Computed values

hexagonal Ag2 La1 Zn3 (P6/mmm) by DFT (LDA) -> volume per atom 17.9 A^3/atom
monoclinic Ba1 Nb1 O8 P2 (C2/m) by WC -> volume per atom 14.2 A^3/atom